Calculated properties

Ga$_{2}$TeSe (space group P$\bar{3}$m1, #164)
functional: revPBE+D3(BJ)
cell volume: 212.4 Å³
number of formula units Z: 2